formula, space group, system, method, remark, result
HfZrO4, Pc, "Al on Zr's site next to Sc on Hf's site, an ordered alloy", DFT-HSE06, Al_Zr–Sc_Hf(+2) can rearrange into a lower defect; the host may rearrange around Al_Zr–Sc_Hf(+2); Al_Zr–Sc_Hf can rearrange into a lower defect; the host may rearrange around Al_Zr(+1); the host may rearrange around Sc_Hf(+1), binding energy (positive if they attract) (Al_Zr(+1) + Sc_Hf(+1) → Al_Zr–Sc_Hf(+2)) 1.06 eV
monoclinic zirconia, P21/c, complex formed by Ca incorporated on the Zr sublattice and Y incorporated on the Zr sublattice, DFT-HSE06, -, binding energy (positive if they attract) (Ca_Zr(-2) + Y_Zr(-1) → Ca_Zr–Y_Zr(-3)) -0.31 eV
2H-WS2, P63/mmc, vacancy of W next to interstitial H, DFT-r2SCAN, -, binding energy (positive if they attract) (v_W(-1) + H_i(+1) → v_W–H_i(0)) 1.63 eV; binding energy (positive if they attract) (v_W(-2) + H_i(+1) → v_W–H_i(-1)) 2.09 eV; binding energy (positive if they attract) (v_W(-2) + H_i(0) → v_W–H_i(-2)) 2.22 eV
wurtzite gallium nitride, P63mc, complex formed by As incorporated on the N sublattice and Ca incorporated on the Ga sublattice, DFT-HSE06, As_N–Ca_Ga can rearrange into a lower defect, binding energy (positive if they attract) (Fermi level at mid-gap) -0.41 eV; binding energy (positive if they attract) (Fermi level at the conduction band's bottom) -0.41 eV; binding energy (positive if they attract) (between neutral defects) 0.39 eV
monoclinic hafnium oxide, P21/c, complex formed by S incorporated on the O sublattice and Ta incorporated on the Hf sublattice, PBE0, the host may rearrange around S_O–Ta_Hf(+7); S_O–Ta_Hf(+7) may not be converged; the host may rearrange around S_O(+6); S_O(+6) may not be converged; a level of S_O–Ta_Hf may be missing, binding energy (positive if they attract) (S_O(+6) + Ta_Hf(+1) → S_O–Ta_Hf(+7)) -1.17 eV
α-quartz SiO2, P3221, interstitial F next to interstitial H, DFT-HSE06, F_i can rearrange into a lower defect, binding energy (positive if they attract) (Fermi level at mid-gap) 2.32 eV; binding energy (positive if they attract) (Fermi level at the conduction band's bottom) -0.49 eV; binding energy (positive if they attract) (between neutral defects) 5.84 eV
hexagonal boron nitride, -, complex formed by Al incorporated on the B sublattice and the B vacancy, DFT-HSE06, Al_B–v_B(-2) has rearranged away from the named sites; v_B can rearrange into a lower defect, binding energy (positive if they attract) (Al_B(0) + v_B(-2) → Al_B–v_B(-2)) 2.19 eV
diamond-cubic Ge, Fd-3m, Al on Ge's site next to a vacancy of Ge, DFT-HSE06, -, binding energy (positive if they attract) (Al_Ge(-1) + v_Ge(-2) → Al_Ge–v_Ge(-3)) 0.68 eV